[PET-MAD-S 1.6 (machine-learned potential)] TlF (Cmcm) (remark: doubtful: it includes the strain energy of another functional's geometry): energy difference ΔE with respect to the Pbcm phase = 9.680 meV per atom
[DFT-LDA] La4SbSe2S (Imma): average DOS within approximately ±0.4 eV of the Fermi level = 0.446 states/eV per atom
[r2SCAN+rVV10] La7RuCl12 (R-3): highest spin moment in any atom-centred sphere = 0.24 μ_B
[r2SCAN+rVV10] CsKZrCl6 (P-31c): cell volume per atom = 35.5 Å3/atom